Calculated properties

Zn11Sc3 in Immm | r²SCAN | interband imaginary permittivity ε″ at 3 eV 12 | interband imaginary permittivity ε″ at 5 eV 8.6